{"compound": "NbTe2", "space_group": "R3m, No. 160", "method": "DFT (LDA)", "unit cell volume (hexagonal axes) [Å³]": 221.9, "number of atoms in the cell": 9}